DFT results

crystal	space group	functional	ε$_2$^inter(3 eV)	ε$_2$^inter(5 eV)
tetragonal AcAu$_3$Si	I4mm	r2SCAN	5.4	7.9
monoclinic SrAuScS$_3$	P2$_1$/m	r2SCAN	3.5	8.6